Compound, Symmetry, System, Functional, Computed electronic band gap [eV]
C3H6CrN2O6, P21/m, (001) in-plane biaxial strain of -1.5%, r2SCAN+rVV10, 1.54
Ta5W8Cu, P4/mmm, -, r²SCAN, 0.00
KAtO3, R3m, -, HSE06, 2.09
full-Heusler TiNi2In, -, -, HSE03, 0.00